First-principles data

Cd2Ge2As3P (space group C2) / r²SCAN+rVV10 and r²SCAN (remark: signs depend on the cell's orientation) / piezoelectric coefficient e14: 0.13 C/m2 / piezoelectric coefficient e16: 0.00 C/m2 / piezoelectric coefficient e21: 0.07 C/m2 / piezoelectric coefficient e22: -0.02 C/m2 / piezoelectric coefficient e23: -0.15 C/m2 / piezoelectric coefficient e25: -0.04 C/m2
Mg2Zn2S3Te (space group P3m1), at 2 GPa / DFT (r2SCAN) / average volume per atom: 22.7 A^3/atom
N$_{7}$P$_{3}$Sr$_{3}$ (space group P2/c) / DFT (r2SCAN) / B/G ratio: 1.88 / longitudinal elastic wave velocity (v$_{l}$): 6.43 km/s / shear sound velocity: 3.58 km/s / Debye sound velocity v$_{D}$: 3.99 km/s / T$_{D}$: 499 K / minimal lattice thermal conductivity (k$_{min}$): 1.3 W/m-K
Hf$_{2}$Ru (space group P4/mmm) / hybrid DFT (HSE06) / calculated electronic band gap: 0.00 eV
CsIrSe$_{2}$ (space group P$\bar{3}$m1) / r²SCAN+D3(BJ)-ATM / lowest zone-center optical phonon frequency (negative if imaginary): 55.14 cm^-1 / ⟨ε$_{∞}$⟩: 8.988 / isotropically averaged refractive index n(λ → ∞): 2.998
Hg$_{5}$Mg$_{3}$S$_{7}$Se (space group P3m1) / hybrid DFT (HSE06) / calculated lowest direct band-gap energy E$_{dir}$: 0.572 eV
GeSe$_{8}$Ti$_{4}$ (space group R$\bar{3}$m) / DFT (r2SCAN) / average volume per atom: 22.8 A^3/atom
WC-type hafnium monosulfide, Se substitutional on S, substituted fraction x = 1/18 / PET-OMat-S (machine-learned potential) / energy of substitution: 0.82 eV
C18H14Br4N2O6 (space group P-1) / r²SCAN+rVV10 / energy spacing of the two uppermost valence bands: 0.02 eV
AlFeMn$_{2}$ (space group Imm2), (011) slab, Al termination above Fe / DFT (r2SCAN) / WF: 4.28 eV
ZnGa4Sn (space group P6/mmm) / DFT (r2SCAN) / zinc 3d density of states at the Fermi energy per eV per zinc atom: 0.011 / gallium 4s density of states at the Fermi energy per eV per gallium atom: 0.11 / gallium 4p density of states at the Fermi energy per eV per gallium atom: 0.32 / tin 5s density of states at the Fermi energy per eV per tin atom: 0.077 / tin 5p density of states at the Fermi energy per eV per tin atom: 0.52
bixbyite scandium(III) oxide, Sc vacancy hopping, -3 charge state / RPA+ on HSE06's orbitals (remark: not checked against measurements) / migration energy for a nearest-neighbour jump of 3.24 Å: 2.94 eV